First-principles data

[PET-MAD-S 1.6 (machine-learned potential)] orthorhombic Zn3Al (Cmmm, orthorhombic): volume of the conventional unit cell = 118.3 Å³, number of atoms in the cell = 8
[r2SCANh] tetragonal Sr2ZrTiO6 (I4/m, tetragonal): unit cell volume (20 atoms) = 256.2 Å³
[PBE] Pr7Fe4InGe12 (P4/m): volume of the unit cell (24 atoms) = 500.9 Å³
[r2SCAN] Ba4Ca2YAgHf8O24 (Pm): cell volume (Z = 1) = 548.4 Å³
[r2SCAN+rVV10] triclinic Cd2Hg4Se3S3 (P1, triclinic): cell volume = 324.6 Å³, number of atoms in the cell = 12
[PET-OMat-S (machine-learned potential)] orthorhombic Lu4Se3S3 (Pmc2_1, orthorhombic): volume of the conventional unit cell = 442.8 Å³, number of formula units Z = 2
[r2SCAN+rVV10] hexagonal RbScCl3 (P6_3/mmc, hexagonal): cell volume V (Z = 2) = 262.3 Å³
[r2SCAN] monoclinic Co2P2O7 (C2/m, monoclinic): unit cell volume (22 atoms) = 237.3 Å³, volume per atom = 10.78 Å³
[r2SCAN] CaMgNi4H4 (Pmn21): unit cell volume = 193.2 Å³, number of atoms in the cell = 20, volume per atom = 9.660 Å³
[r2SCAN+U] triclinic BaFe2(P2O7)2 (P-1, triclinic): cell volume (Z = 1) = 283.9 Å³
[SevenNet-l3i5 (machine-learned potential)] Co3Pt (Pm-3m): unit cell volume = 48.75 Å³, number of atoms in the cell = 4
[PET-OMat-S (machine-learned potential)] monoclinic Sc2NbVO7 (Cm, monoclinic): unit-cell volume = 310.8 Å³, number of formula units Z = 2
[PBE] orthorhombic PbMgSSe (Pmm2, orthorhombic): volume of the conventional unit cell (Z = 1) = 106.1 Å³
[WC] trigonal Pd2CuSn2 (P-3m1, trigonal): unit cell volume = 92.24 Å³, number of atoms in the cell = 5
[PET-OMat-S (machine-learned potential)] tetragonal Y2NiSiO6 (P4/mmm, tetragonal): unit cell volume = 104.3 Å³, number of formula units Z = 1
[PET-OMat-S (machine-learned potential)] HfTiGe2O8 (I-4): unit cell volume = 244.1 Å³, number of formula units Z = 2